Calculated properties

[DFT-PBEsol] InGa6Sb7 in Imm2: cell volume (Z = 2) = 822.4 Å³
[SG4] tetragonal Ga3 Nb1 Ta4 in I4/mmm: cell volume = 264.1 Å³, number of formula units Z = 2
[DFT-PBEsol] orthorhombic Ra3 S4 Sr1 in Cmmm: cell volume (16 atoms) = 523.7 Å³, volume per atom = 32.73 Å³
[DFT-PBEsol] monoclinic Mg2 S1 Te6 Zn5 in Cm: cell volume (28 atoms) = 782.9 Å³
[DFT-r2SCAN] tetragonal Co1 Se1 in I4/m: cell volume (Z = 8) = 254.4 Å³
[DFT-r2SCAN] monoclinic O6 Se2 Ti1 in P2_1/c: cell volume (18 atoms) = 254.2 Å³
[HSEsol] benitoite (BaTiSi3O9): cell volume = 367.1 Å³, number of formula units Z = 2, volume per atom = 13.11 Å³
[r²SCAN+rVV10] monoclinic Br1 Cl1 Nb1 O1 in C2: cell volume = 348.5 Å³, number of atoms in the cell = 16
[WC] cubic perovskite SrHfO3: cell volume = 68.94 Å³, number of formula units Z = 1, volume per atom = 13.79 Å³
[r²SCAN+rVV10] triclinic ordered AuBr1.5Cl0.5 in P-1: cell volume (12 atoms) = 328.0 Å³
[DFT-r2SCAN] LiGaO2 in Pna21: cell volume (16 atoms) = 171.5 Å³, volume per atom = 10.72 Å³
[optB88-vdW] hexagonal Ag1 Sc1 Si1 in P-6m2: cell volume (Z = 1) = 52.81 Å³
[DFT-HSE06] orthorhombic Cs2 Hf1 O3 in Cmce: cell volume = 1212 Å³, number of atoms in the cell = 48, volume per atom = 25.24 Å³
[MACE-MPA-0 (machine-learned potential)] t-HfO2: cell volume = 67.51 Å³, number of atoms in the cell = 6
[MACE-MPA-0 (machine-learned potential)] tetragonal Y2 Zn1 Zr1 in P4mm: cell volume (Z = 1) = 101.4 Å³
[DFT-PBEsol] orthorhombic Au1 Bi1 O3 in Ama2: cell volume = 293.5 Å³, number of formula units Z = 4
[DFT (LDA)] monoclinic Ag1 Cu3 Ir1 in Cm: cell volume (Z = 2) = 127.4 Å³
[PET-OMat-S (machine-learned potential)] trigonal C4 Mn2 Mo1 Si1 in P3m1: cell volume = 88.55 Å³, number of atoms in the cell = 8
[DFT-PBEsol] HfGe3O8 in C2/m: cell volume = 244.3 Å³, number of atoms in the cell = 24
[DFT-HSE06] cubic Cs1 N2 Nb1 in Fd-3m: cell volume = 695.1 Å³, number of atoms in the cell = 32
[r²SCAN+SOC] trigonal Al2 As2 Bi1 In1 in P3m1: cell volume (6 atoms) = 164.8 Å³
[HSEsol] trigonal Ag1 Se6 Ti3 in P-31m: cell volume = 215.4 Å³, number of atoms in the cell = 10
[PET-MAD-S 1.6 (machine-learned potential)] 4H-BaRuO3 in P63/mmc: cell volume (20 atoms) = 268.7 Å³, volume per atom = 13.44 Å³
[HSEsol] monoclinic Be2 Cd1 Te4 Zn1 in Pc: cell volume = 415.1 Å³, number of atoms in the cell = 16
[r²SCAN+rVV10] trigonal Ba1 Pb2 Se2 Te1 in P-3m1: cell volume (6 atoms) = 198.3 Å³
[DFT-r2SCAN] YNi2Sb2 in P4/nmm: cell volume (Z = 2) = 191.9 Å³
[DFT-r2SCAN] tetragonal Ag2 Be1 Se4 Sn1 in I-4: cell volume (Z = 2) = 392.0 Å³
[r²SCAN+D3] hexagonal C in P6/mmm: cell volume (2 atoms) = 18.60 Å³
[DFT-PBE] trigonal Cd6 S1 Se4 Te1 in P3m1: cell volume = 361.7 Å³, number of atoms in the cell = 12
[rev-vdW-DF2] Nd10OSe14 in I41/acd: cell volume = 5062 Å³, number of formula units Z = 8
[DFT (LDA)] cubic In1 O1 Sc3 in Pm-3m: cell volume = 82.11 Å³, number of atoms in the cell = 5
[DFT-r2SCAN] orthorhombic Ca4 Ge1 Pt3 in Pmm2: cell volume = 190.7 Å³, number of atoms in the cell = 8